At the MEAM (force field) level, 2H-silicon carbide (initialized in the wurtzite phase) shows a total energy per atom referenced to the zinc-blende (B3) structure of 8.50 meV atom⁻¹.
According to TPSS, wurtzite boron phosphide (remark: doubtful: it includes the strain energy of another functional's geometry) has a total energy per atom referenced to the zinc-blende (B3) structure of 10.55 meV atom⁻¹.
At the DFT-LDA level, hexagonal cadmium telluride shows a total energy per atom referenced to the zinc-blende (B3) structure of 4.49 meV atom⁻¹.
According to PET-MAD-S 1.6 (machine-learned potential), cadmium selenide (space group Fm-3m) has a total energy per atom referenced to the zinc-blende (B3) structure of 103.9 meV atom⁻¹.
At the r2SCAN+rVV10 level, BN (space group Fmm2) (remark: doubtful: it includes the strain energy of another functional's geometry) shows a total energy per atom referenced to the zinc-blende (B3) structure of -22.02 meV atom⁻¹.
According to PBE+D3(BJ), wurtzite zinc sulfide has a total energy per atom referenced to the zinc-blende (B3) structure of 3.80 meV atom⁻¹.
According to revPBE, wurtzite mercury sulfide (remark: doubtful: it includes the strain energy of another functional's geometry) has a total energy per atom referenced to the zinc-blende (B3) structure of 3.69 meV atom⁻¹.